Within r2SCAN, Pd9InBi2 (P4/mmm) is found to have a palladium 4d density of states at the Fermi energy per eV per palladium atom of 0.23, an indium 5s density of states at the Fermi energy per eV per indium atom of 0.041, an indium 5p density of states at the Fermi energy per eV per indium atom of 0.17, a bismuth 6s density of states at the Fermi energy per eV per bismuth atom of 0.040 and a bismuth 6p density of states at the Fermi energy per eV per bismuth atom of 0.50. Within r2SCAN+U, Ba<sub>2</sub>La<sub>2</sub>NiTe<sub>2</sub>O<sub>12</sub> (R-3, #148) (600 K) is found to have a 50% thermal conductivity accumulation frequency of 52 1/cm and a 90% thermal conductivity accumulation frequency of 147 1/cm. the La-Pt-Au-Zn compound La<sub>2</sub>PtAu<sub>3</sub>Zn<sub>4</sub> (P-4m2, #115) was studied in r2SCAN, where its absolute value of eQV_zz/h at the lanthanum nucleus equals 2.46 MHz and its position of the highest-frequency peak in the lanthanum NQR spectrum equals 0.484 MHz. the ruthenium bromide RuBr<sub>3</sub> (Pmmn, #59) was studied in r2SCAN+rVV10 shifted to the HSE06 gap, where its calculated optical absorption onset relative to E<sub>g</sub> equals 0.23 eV, its photon energy at which the direct absorption coefficient reaches 10 μm⁻¹ equals 1.55 eV, its α<sub>direct</sub> at λ = 589 nm equals 1.4 per μm and its ideal solar cell efficiency for a 0.5 μm thick absorber with direct absorption only equals 24.1 %. Within HSEsol, VTa2NbC4 (P4/mmm) (on the lattice of TiTa2NbC4) is found to have a mean density of states in a window of roughly ±0.2 eV centred on E<sub>F</sub> of 0.347 states/eV per atom. the barium dysprosium bismuth oxide Ba<sub>2</sub>DyBiO<sub>6</sub> (Fm-3m, #225) was studied in HSE06, where its ε<sub>∞</sub> equals 4.12, its refr. index equals 2.03, its Δn equals 0.000, its optical reflectivity at photon energies below E<sub>g</sub> equals 0.116 and its electronic contribution to the polarizability equals 19.4 Å³ per formula unit. cubic ZnSe(110) on top of tetragonal CuAlSe<sub>2</sub>(110) was studied in r2SCAN+rVV10 (remark: this method missed its lab check), where its conduction band offset ΔE<sub>c</sub> (positive if lower in the substrate) equals -0.58 eV. Cu<sub>2</sub>Ga<sub>2</sub>Te<sub>3</sub>S (C2, #5) was studied in r2SCAN and r2SCAN+rVV10, where its largest component of the Pockels tensor equals 6.30 pm/V, its maximum electro-optic figure of merit n³r equals 216 pm/V and its max. EO figure of merit n³r/ε<sub>r</sub> (ε<sub>r</sub> parallel to the field) equals 16.9 pm/V. Within r2SCAN+rVV10, glassy Si<sub>0.108</sub>B<sub>0.311</sub>C<sub>0.581</sub>:H (26 at.% H, 2.093 g/cm3) (remark: a learned potential made the glass) is found to have an elastic modulus (E) of 161 GPa, an average bond length of 1.662 Å, an energy of formation from the elements of 0.197 eV atom⁻¹ and a scalar pressure of 2.8 GPa. Within r2SCAN shifted to the HSE06 gap, the Fr-Rb-Au compound FrRb<sub>2</sub>Au<sub>3</sub> (P4/mmm, #123) is found to have a calculated optical absorption onset relative to E<sub>g</sub> of 1.38 eV, a photon energy at which the direct absorption coefficient reaches 10 μm⁻¹ of 2.25 eV, an α<sub>direct</sub> at λ = 589 nm of 5.5 per μm and an ideal solar cell efficiency for a 0.5 μm thick absorber with direct absorption only of 4.1 %. Ga in dilute solid solution in D03 Fe<sub>3</sub>Si was studied in r2SCAN (remark: it replaces Si; with a chemical potential of -0.62 eV for the replaced atom), where its dissolution energy from the elemental solute equals 0.05 eV. Within r2SCAN+U+rVV10 shifted to the HSE06 gap, the rubidium magnesium vanadium bromide RbMgVBr<sub>6</sub> (C2, #5) is found to have a long-wavelength refractive index of 1.79, an ε<sub>∞</sub> of 3.22, a n(589 nm) of 1.85, a Δn(λ → ∞) of 0.030, a Δn at 589 nm of 0.048 and a photon energy at which the direct absorption coefficient reaches 1 μm⁻¹ of 2.73 eV. Within r2SCAN, Zr2Ni6Cu (C2/m) is found to have a real part ε<sub>1</sub> of the complex permittivity for 633 nm light of -7.5 and an imaginary part of the dielectric constant at a wavelength of 633 nm of 23. Within r2SCAN shifted to the HSE06 gap, Y<sub>3</sub>CuSiS<sub>7</sub> (P6<sub>3</sub>, #173) is found to have a refractive index for 589 nm light polarised normal to the c axis of 2.73 and a refractive index at 589 nm for light polarized along c of 2.64. Within r2SCAN+U+rVV10, LiBaVCl6 (P312) is found to have a mean atomic volume of 26.3 Å³/atom. the CsCl-type NdCd(110)/cubic LaNi<sub>2</sub>(110) interface was studied in r2SCAN+rVV10, where its ideal work of separation equals 2.44 J/m2, its minimum atom–atom distance between film and substrate equals 2.65 Å and its work function difference (film minus the substrate) equals 0.373 eV.